Q: What does r2SCAN+rVV10 give for Ta7W (Cmmm, #65)?
A: The unit-cell volume is 281.3 Å³ and the number of atoms in the cell is 16.

Task: estimate the DFT-r2SCAN result for silver titanate (Ag2TiO3) (Cmc21, #36).
Answer: unit-cell volume (Z = 4) 353.3 Å³ and volume per atom 14.72 Å³